Formula & Symmetry & Method & Imaginary part of the interband dielectric function at 0.5 eV & Imaginary part of the interband dielectric function at 0.75 eV & Imaginary part of the interband dielectric function at 1 eV & Imaginary part of the interband dielectric function at 1.25 eV & Imaginary part of the interband dielectric function at 1.5 eV & Imaginary part of the interband dielectric function at 2 eV \\
\hline
La$_{3}$GeSe$_{2}$ & Immm & r²SCAN+rVV10 & 5.5 & 1.5 & 2.9 & 6.1 & 7.3 & 6.4 \\